Computed values

With HSE06 + spin-orbit coupling, we obtain for n-type carriers in B1 Ca2 H1 N2 (Pnma) a Seebeck coefficient at 300 K (doping 1e+18 per cm³) of -606 μV/K, a Seebeck coefficient at 300 K (doping 1e+19 per cm³) of -408 μV/K, a Seebeck coefficient at 300 K (doping 1e+20 per cm³) of -216 μV/K and a Seebeck coefficient at 300 K (doping 1e+21 per cm³) of -67 μV/K.

With HSE06 + spin-orbit coupling, we obtain for electrons in YBiO3 (R3c) a Seebeck coefficient at 300 K (doping 1e+18 per cm³) of -566 μV/K, a Seebeck coefficient at 300 K (doping 1e+19 per cm³) of -369 μV/K, a Seebeck coefficient at 300 K (doping 1e+20 per cm³) of -182 μV/K and a Seebeck coefficient at 300 K (doping 1e+21 per cm³) of -53 μV/K.